crystal; symmetry; theory; volume-specific absorption cross-section σ_abs/V of a small sphere in H₂O (400–700 nm) [μm²/μm³]; volume-specific absorption cross-section σ_abs/V of a small sphere in H₂O (700–1350 nm) [μm²/μm³]
intermetallic NbAgAu2; P4/mmm; r²SCAN; 21; 4.0